First-principles data

[r²SCAN+rVV10] monoclinic Pb3O2(SeO4) (P21/m): theoretical bandgap = 2.70 eV
[PBEsol, with HSE06's band energies] NaLi2H3 (Cmc21), carriers: holes: full-matrix-element hole mobility along the axis where it is largest = 8 cm²/(V s), weighted hole mobility μ(m*_DOS/m_e)^(3/2) = 45 cm²/(V s), hole transport lifetime τ_tr = 5 fs, acoustic scattering fraction of the p-type resistivity ρ_ac/ρ (nearest 5%) = 30 %, density of states effective mass m*_d of holes from HSE06 bands = 4.61 mₑ
[DFT (PBE)] B2 LaTl: density ρ = 8.95 g/cm³, decomposition energy ΔE_d (compound minus competing phases) = -36 meV/atom, cohesive energy (E_coh) = 3.54 eV/atom, D(E_F) = 0.87 per eV per atom
[r2SCAN meta-GGA] YNiBO4 (Pnma): largest on-site spin moment = 1.710 μB
[GW (G₀W₀@PBE)] rock-salt SrO (Fm-3m): theoretical E_g^dir = 5.011 eV; vs expt.: smallest direct gap 5.79 eV (NaCl structure, 2 K, at X)
[rSCAN] gamma-cuprous bromide: directional harmonic mean hole mass ⟨1/m_h*⟩⁻¹ = 0.629 mₑ, shear modulus (VRH average) = 11.11 GPa, Hill-averaged Young's modulus = 30.99 GPa, elastic tensor component C11 = 57.36 GPa, elastic tensor component C12 = 45.20 GPa; vs expt.: hole mass 1.4 m_e (from emission band temperature shift, exciton-electron collision emission), C11 43.5 GPa, C12 34.9 GPa
[MACE-MPA-0 (machine-learned potential)] cubic FeNi7 intermetallic (Fm-3m): shear modulus (VRH average) = 96.43 GPa, Hill-averaged Young's modulus = 250.4 GPa, elastic tensor component C11 = 286.4 GPa, elastic tensor component C12 = 167.0 GPa, elastic tensor component C44 = 133.0 GPa, polycrystalline Poisson's ratio ν (Hill average) = 0.298
[r²SCAN0] cubic cesium beryllium fluoride (CsBeF3) (Pm-3m): E_f = -2.79 eV/atom
[r²SCAN+rVV10] rhombohedral MgTeO3 (magnesium tellurite) (R-3): incompressibility = 40 GPa
[SevenNet-0 (machine-learned potential)] cubic lead zirconium ruthenium oxide (Pb2ZrRuO6) (Fm-3m): lowest Γ-point phonon frequency excluding acoustic modes (imaginary reported as negative) = -161.8 cm^-1
[r²SCAN+rVV10] rhombohedral iron titanium niobium oxide (Fe5TiNbO12) (R3): density ρ = 5.02 g/cm³, cohesive energy (E_coh) = 5.88 eV/atom
[DFT (PBE)] hexagonal BaAuSn intermetallic (P-62m): magnetic moment per atom = 0.00 μ_B/atom
[Boltzmann equation in PET-MAD, on a structure that the potential relaxed and DFT didn't] monoclinic cesium bismuth telluride (CsBi5Te8) (C2/m), temperature: 300: mean phonon thermal conductivity κ_ph at room temperature from the Peierls-Boltzmann equation with a learned interatomic potential = 0.38 W/(m K), maximum directional lattice thermal conductivity κ_lat at room temperature (BTE with MLIP force constants) = 0.57 W/(m K), lattice thermal conductivity along the least conductive direction at room temperature (BTE, machine-learned potential) = 0.24 W/(m K), κ_L,max/κ_L,min at room temperature (MLIP, BTE) = 2.42, isotropic average of κ_l at room temperature in the absence of isotopic disorder (MLFF-based Boltzmann transport calculation) = 0.38 W/(m K), phonon ⟨Γ/ω⟩ at room temperature (MLIP, BTE) = 7.1 %
[r2SCAN meta-GGA] trigonal tin aluminum carbide (SnAl2C2) (P-3m1): density of states within about 0.2 eV of the Fermi energy = 0.227 states/eV per atom
[r2SCAN meta-GGA] tetragonal K2UO4 (potassium uranate) (I4/mmm): theoretical minimum direct band gap = 2.30 eV
[phonons alone in r²SCAN, at 300 K] CsCo2As2 (I4/mmm): mean free path of conduction electrons at room temperature with the r2SCAN meta-GGA = 12.1 nm